DSH run on In₂BiSbS₆ in #31 finished: theoretical VBM–CBM gap = 2.40 eV